| crystal | symmetry | theory | remark | magnetic moment [μB/formula unit] |
|---|---|---|---|---|
| Al3Fe2Pd | Pmmm | DFT-r2SCAN | - | 0.00 |
| InS3Zr2 | P-6m2 | DFT-r2SCAN | the magnetic order is undecided | 0.7 |
| GePd3 | Pnma | DFT-r2SCAN | - | 0.00 |
| LaSiTe3 | R-3 | DFT-HSE06 | - | 0.00 |
| C3Hf2N11Si8YYb | P1 | DFT-r2SCAN | - | 0.00 |
| Cu2PRb | R-3m | DFT-HSE06 | - | 0.00 |
| H2I2O | Cm | r²SCAN+D4 | - | 0.00 |
| Sr17Ti14O45 | Amm2 | r²SCAN+U | - | 0.00 |
| C2Se2Th2Ti | I4/mmm | DFT-r2SCAN | - | 0.00 |
| La2O6PdTh | P4/mmm | DFT-r2SCAN | - | 0.00 |
| hafnium dioxide | P42/nmc | DFT-HSE06 | - | 0.00 |
| Cl6Mg2Zn | I-42d | DFT-r2SCAN | - | 0.00 |
| BrMgPV | P4/mmm | revPBE | - | 0.00 |
| strontium metaphosphate | Pc | DFT-r2SCAN | - | 0.00 |
| CuSiZr | Pnma | DFT-r2SCAN | - | 0.00 |
| InNO4 | P-1 | r²SCAN+rVV10 | - | 0.00 |